DFT results

Crystal & Symmetry & Functional & Position of the reflectivity dip [nm] & Reflectance at the local minimum of the reflection spectrum [%] \\
\hline
Sc$_3$SnC & No. 221 & r²SCAN & 440 & 40 \\
Ru$_2$HfIn & No. 225 & r²SCAN & 490 & 34 \\
CaPtAg & Imma & r²SCAN & 530 & 47 \\
ZrTi4Fe5 & P4/mmm & r²SCAN & 510 & 47 \\